## tetragonal HoMn2Ge2 [I4/mmm]
r2SCAN results
conventional cell volume: 178.9 Å³
number of formula units Z: 2

## Mo2WB6 [R-3m]
vdW-DF3-opt1 results
unit-cell volume (hexagonal axes): 236.0 Å³
number of atoms in the cell: 27
volume per atom: 8.741 Å³

## TiFeSb [P63mc]
PBEsol results
cell volume: 96.51 Å³
number of formula units Z: 2
volume per atom: 16.09 Å³

## orthorhombic CeNp3O8 [Cmmm]
r2SCAN results
unit-cell volume: 319.9 Å³
number of atoms in the cell: 24
volume per atom: 13.33 Å³

## trigonal Cu5TeS4 [P-3m1]
HSE06+D3 results
unit cell volume: 353.2 Å³
number of atoms in the cell: 20

## tetragonal ZrInZn2 [P4/mmm]
r2SCAN results
unit-cell volume (4 atoms): 72.41 Å³

## triclinic Li11Fe2N7 [P1]
r2SCAN results
unit cell volume: 188.0 Å³
number of atoms in the cell: 20

## orthorhombic TaAs [Immm]
MS2 results
unit-cell volume (Z = 4): 136.7 Å³

## Au3PS3 [R3c]
PET-OMat-S (machine-learned potential) results
unit cell volume (hexagonal axes, 42 atoms): 936.6 Å³

## trigonal In3AlAs2Bi2 [P3m1]
r2SCAN results
cell volume V: 253.6 Å³
number of formula units Z: 1

## trigonal GeSi3O8 [P312]
SevenNet-0+D3(BJ) (machine-learned potential) results
conventional cell volume: 386.5 Å³
number of formula units Z: 2

## IrPtGe2 [Pmn21]
SevenNet-0 (machine-learned potential) results
unit cell volume: 130.7 Å³
number of atoms in the cell: 8
volume per atom: 16.33 Å³